Simulation summary

[r2SCAN+U and HSE06] MgMn2Ge4O12 (space group C2): high-frequency dielectric constant = 3.54, ionic dielectric constant = 6.28, refractive index = 1.88, n_max − n_min = 0.129, below-bandgap Fresnel reflectance = 0.094, electronic polarizability αe = 24.9 Å³ per formula unit